Task: estimate the GGA-PBEsol result for Ta_Hf in Hf4Co7Ge6 (Im-3m, no. 229) (1 in 8).
Answer: substitution energy 1.3 eV